CuInCr4S8 [F-43m] by DFT (r2SCAN) => cell volume 1023 Å³, number of formula units Z 4
Sn₂GaLi₅ [I-42d, No. 122] by DFT (r2SCAN) => conventional cell volume 566.4 Å³, number of formula units Z 4
Hf2Zr2O [P-3m1] by SevenNet-l3i5 (machine-learned potential) => cell volume 89.45 Å³, number of atoms in the cell 5
Al₂PdO₄ [Fd-3m, No. 227] by PET-OMat-S (machine-learned potential) => unit cell volume 600.3 Å³, number of atoms in the cell 56